Simulation summary

Sr4N2AtBr (R-3m) was studied in r2SCAN+rVV10, where its electric field gradient V$_{zz}$ at Br equals 5.33 ×10²¹ V/m², its Br-site field-gradient asymmetry parameter equals 0.00, its Br quadrupolar coupling constant C$_{Q}$ (absolute value) equals 39.8 MHz and its max. NQR freq. (Br) equals 19.9 MHz.